1. Mg4Hg4S7Se (space group P3m1): DFT-PBEsol unit cell volume 391.2 Å³, number of formula units Z 1
2. BaSeAsPO8 (space group Cm): BLYP+D3 unit cell volume (24 atoms) 359.4 Å³
3. Na2MgSnS4 (space group I-4): r²SCAN+rVV10 unit cell volume (16 atoms) 397.0 Å³
4. sodium aluminate (space group I-42d): DFT (LDA) unit cell volume 187.0 Å³, number of atoms in the cell 16
5. Rb2NaNbO4 (space group I-42m): DFT-PBEsol unit cell volume 331.9 Å³, number of formula units Z 2
6. Fe3PdPtNi7 (space group Pmmm): DFT-r2SCAN unit cell volume (Z = 1) 141.1 Å³
7. Ba2LaAu (space group P4/mmm): AM05 unit cell volume 152.6 Å³, number of atoms in the cell 4
8. LiHg2TlTe4 (space group I-42m): DFT-r2SCAN unit cell volume 558.6 Å³, number of atoms in the cell 16